First-principles data

r²SCAN+D3(BJ)-ATM run on monoclinic TiMoSe4 (Cm, #8) finished: unit-cell volume = 254.1 Å³, number of formula units Z = 2, volume per atom = 21.17 Å³
EAM (force field) run on Ta2W4Ti (R-3m) finished: unit cell volume (hexagonal axes, Z = 3) = 350.2 Å³
DFT-r2SCAN run on monoclinic CuAl5 (C2/m, #12) finished: unit cell volume (Z = 2) = 181.2 Å³
DFT-r2SCAN run on NdMg2Pd9 (P4/mmm) finished: cell volume = 194.5 Å³, number of formula units Z = 1, volume per atom = 16.21 Å³
RPBE+U run on HfSiO4 (Cmmm) finished: conventional cell volume (Z = 2) = 127.5 Å³
DFT-r2SCAN run on CsZnAs (P-6m2) finished: unit cell volume = 92.05 Å³, number of formula units Z = 1
DFT-r2SCAN run on tetragonal AgHg2AlS4 (I-42m, #121) finished: conventional cell volume = 376.6 Å³, number of atoms in the cell = 16
DFT-PBEsol run on ZnPbAs2 (I-42d) finished: unit-cell volume (Z = 4) = 420.7 Å³, volume per atom = 26.30 Å³